Gd3O(CO3)3(OH) (space group C2, #5) | PBEsol, at the ground state's structure | estimated energy separation from the Ce³⁺ 5d state to the conduction band minimum 0.83 eV
CaZn(CO3)2 (space group Pmna, #53) | PBEsol, at the ground state's structure | estimated energy separation from the Ce³⁺ 5d state to the conduction band minimum 0.87 eV